DFT results

* Rb2K12Se7 in P-6: DFT-r2SCAN bulk modulus 17 GPa
* HgSe<sub>2</sub>Sn in P3m1, #156: DFT-HSE06 calculated smallest direct gap 0.88 eV
* AgCuF<sub>6</sub>Ge in P-31c, #163: DFT-r2SCAN silver 4d occupation number per atom 10, occupied Ag 4d band center relative to the Fermi level -3.12 eV, copper 3d occupation number per atom 9.8, occupied Cu 3d band center relative to the Fermi level -0.33 eV, germanium 4s occupation number per atom 0.5, occupied Ge 4s band center relative to the Fermi level -11.63 eV
* BaHf<sub>2</sub>Mg<sub>2</sub>O<sub>7</sub> in I4/mmm, #139: DFT-r2SCAN E<sub>hull</sub> 54 meV/atom, cohesive energy 6.58 eV per atom, density ρ 7.16 g/cm3, ΔE<sub>f</sub> with SOC -3.409 eV per atom